{"compound": "NbO₆Sr₂V", "space_group": "#87", "method": "r2SCAN+U", "cell volume (Z = 2) [Å³]": 248.6}
{"compound": "Al₂GeLi₂O₁₂Si₃", "space_group": "#1", "method": "SevenNet-0 (machine-learned potential)", "unit cell volume [Å³]": 205.9, "number of formula units Z": 1}
{"compound": "LiLa2AuO2S2", "space_group": "P-4m2", "method": "r2SCAN meta-GGA", "volume of the unit cell (Z = 1) [Å³]": 144.0}
{"compound": "YAlSi", "space_group": "P-6m2", "method": "r2SCAN meta-GGA", "cell volume V (Z = 1) [Å³]": 60.18}
{"compound": "Ca₁₅EuO₃₂", "space_group": "#139", "method": "r2SCAN meta-GGA", "unit cell volume (96 atoms) [Å³]": 1160}
{"compound": "Ti2NbCN2", "space_group": "Immm", "method": "GGA-PBEsol", "cell volume V [Å³]": 118.9, "number of formula units Z": 2}
{"compound": "GaHf₂Pd", "space_group": "#123", "method": "r2SCAN meta-GGA", "unit-cell volume [Å³]": 71.48, "number of formula units Z": 1, "volume per atom [Å³]": 17.87}
{"compound": "IrPd₂", "space_group": "#139", "method": "revTPSS", "unit cell volume [Å³]": 86.26, "number of atoms in the cell": 6}